| formula | space group | theory | remark | theoretical minimum κL [W/mK] |
|---|---|---|---|---|
| monoclinic La8MgN5 | #12 | r2SCAN | metallic, and in good metals electrons carry most of the heat | 0.56 |